Calculated properties

DFT (r2SCAN) run on GdPtGe (Pnma) finished: shear modulus = 57.1 GPa, Young's modulus = 149 GPa, Poisson ratio = 0.30, density = 11.9 g/cm³, hydrostatic bulk modulus = 123 GPa, universal anisotropy index = 0.22
hybrid DFT (HSE06) run on baddeleyite-type HfO₂, complex formed by an In substitutional on Hf and a Sn substitutional on Hf finished: binding energy (positive if they attract) (In_Hf(0) + Sn_Hf(0) → In_Hf–Sn_Hf(0)) = 0.04 eV, binding energy (positive if they attract) (In_Hf(-1) + Sn_Hf(0) → In_Hf–Sn_Hf(-1)) = 0.06 eV, binding energy (positive if they attract) (In_Hf(-1) + Sn_Hf(-2) → In_Hf–Sn_Hf(-3)) = -0.22 eV
DFT (r2SCAN) run on Ti₂Fe₂Co₂GaAl (P-4m2) finished: bulk over shear modulus = 1.46, longitudinal sound speed = 7.39 km/s, transverse sound speed = 4.42 km/s, mean sound speed = 4.89 km/s, Debye temperature = 638 K, minimum lattice thermal conductivity = 1.7 W/(m K)
hybrid DFT (HSE06) run on Sc₂NS (P6₃/mmc) finished: computed band gap = 0.00 eV
DFT (r2SCAN) run on FeTaF₆ (Fm-3m), -2% uniaxial strain parallel to [001] (remark: doubtful: the run may have ended in a false, metastable or unconverged electronic or spin state) finished: lowest optical phonon at the zone centre (negative if imaginary) = -903.4 cm⁻¹
r²SCAN+rVV10 run on Sr3ScAs3 (Pnma) finished: hole mass (along c) = 1.6 m_e, hole mass (along b) = 2.3 m_e, hole mass (along a) = 6.4 m_e
DFT (r2SCAN) run on Ti₂Rh₃Zn (P4/mmm) finished: states at the Fermi level = 0.57 per eV per atom
r²SCAN+U+rVV10 run on ZnMn₃O₇ (R-3) finished: nearest neighbours (Mn–O) = 1.85 Å, nearest neighbours (Zn–O) = 1.94 Å
r²SCAN+rVV10 with HSE06 band edges run on tetragonal Zn₃P₂(100)/half-Heusler DyNiSb(110) (remark: 4f levels left out) finished: valence offset (film less substrate) = -0.273 eV, conduction offset (film less substrate) = 0.466 eV
DFT (r2SCAN) run on Cr₅Fe₃ (Cmmm) finished: mean Bader charge (Cr) = 0.05 e, mean Bader charge (Fe) = -0.08 e
DFT (r2SCAN) run on SrCuRuO6 (C2) finished: energy above hull = 117 meV/atom, cohesive energy = 4.51 eV/atom, density = 4.81 g/cm³
DFT (r2SCAN) run on Sc₂HfNi₄Si₄ (Immm) finished: absorption of a small sphere in water (400 to 700 nm) = 15 μm²/μm³, absorption of a small sphere in water (700 to 1350 nm) = 4.9 μm²/μm³
DFT (r2SCAN) run on Y2Pt4InGe3 (P-4m2) finished: interband ε2 (3 eV) = 9.6, interband ε2 (5 eV) = 8.2
r²SCAN+rVV10 run on monoclinic InTaO₄(11-1) on rhombohedral Ba₃Nb₂O₈(01-12) finished: work of separation = 1.11 J/m², shortest distance across = 2.09 Å, interface dipole = 1.53 eV
r²SCAN + spin-orbit coupling run on alpha-Ce(SO₄)₂·4H₂O, mobile electrons (remark: The undoped crystal's own electrons and holes change the coefficient by 10 μV/K or more up to 10¹⁸ per cm³ at 600 K and up to 10²⁰ at 900 K, and the second set's often at heavier doping and lower temperature too. Those values, of which some even have their sign reversed, hang on the gap, and on giving electrons and holes the same relaxation time. r2SCAN usually makes a gap too narrow. HSE06 gives these bands a gap of 2.56 eV; The electrons are so heavy that they may hop rather than move in bands, which the calculation assumes) finished: highest power factor over relaxation time (300 K) = 0.28 ×10¹⁰ W/(m K² s), highest power factor over relaxation time (600 K) = 0.30 ×10¹⁰ W/(m K² s)
DFT (r2SCAN) run on La₂MgRh₃Si₄ (P-4m2) finished: width of hyperbolic range = 0.00 eV, mean interband ε2 from 800 to 2500 nm = 37